compound, symmetry, system, experiment, functional, work function [eV]
TaRuAu, I4mm, "(110) surface, 7.0 Å film", -, N12, 4.57
(111)-oriented LiPtAl₂ surface, Fm3̄m, -, -, GGA-PBEsol, 3.38
(010)-oriented PtPd₅GeSi₂ surface, Amm2, 16.7 Å thick film, -, r2SCAN meta-GGA, 4.66
(010)-oriented Zr₂Mo₃Si₄ surface, P2₁/c, 13.4 Å thick film, -, r2SCAN meta-GGA, 3.66
(100)-oriented MnNb₂Se₄ surface, C2/m, terminated by half a layer of Mn over Se, -, r2SCAN meta-GGA, 3.84
(112̄4)-oriented MgVMo₃N₆ surface, P6̄c2, -, -, GGA-PBEsol, 3.98
(0001)-oriented PrPdPb surface, P6̄2m, terminated by Pd₂Pb₃ over Pr₃Pd, -, r2SCAN meta-GGA, 4.39
(101)-oriented PrRu₂P₂ surface, I4/mmm, terminated by P over Ru, -, r2SCAN meta-GGA, 4.68
(211)-oriented filled skutterudite BaRu₄Sb₁₂ surface, -, terminated by Sb over Sb and BaRu₂, -, r2SCAN meta-GGA, 4.01
(101̄7)-oriented Ti₃Ru₄Si surface, R3̄m, -, -, r2SCAN meta-GGA, 3.46
(001)-oriented LaPtGe surface, I4₁md, terminated by La over Ge, -, r2SCAN meta-GGA, 2.53
L10 NiPt, P4/mmm, (100) surface, -, r2SCAN meta-GGA, 4.74
AlB2-type ScB2, P6/mmm, (0001) surface, "ScB2 (P6/mmm): work function = 2.8 eV (Richardson value, stabilized emission, A = 4.6 A/cm2/K2, thermionic emission)", r2SCAN meta-GGA, 3.26
(130)-oriented TiNbRu₂ surface, Cmmm, -, -, r2SCAN meta-GGA, 4.04
TiAl7, P4/mmm, (113) surface, -, r2SCAN meta-GGA, 4.26
Ti6Bi2N, P-3m1, "(0001) surface, 4.8 Å film", -, GGA-PBEsol, 4.05
TaGeSi, P3212, (0001) surface, -, r2SCAN meta-GGA, 4.36
(101̄1)-oriented Ca₂Pd₃In surface, R3̄m, terminated by Ca over Pd₂In, -, r2SCAN meta-GGA, 2.17
(103)-oriented VFeRuAl surface, P4/nmm, -, -, r2SCAN meta-GGA, 4.30
(011)-oriented Y₄Ni₃Cu surface, Pmm2, terminated by Y over Cu, -, r2SCAN meta-GGA, 3.43
(110)-oriented Co₂AlSi surface, Fm3̄m, terminated by Co₂AlSi over Co₂AlSi, -, r2SCAN meta-GGA, 4.80
(103)-oriented MgCo₂B₂ surface, I4/mmm, terminated by Co over B, -, r2SCAN meta-GGA, 4.65
(112̄0)-oriented Ti₃NbAl₂ surface, P3̄m1, -, -, r2SCAN meta-GGA, 4.38
TaW₃, -, "(010) slab, approximately 9 Å thick, {110} in cubic notation", -, r2SCAN meta-GGA, 4.72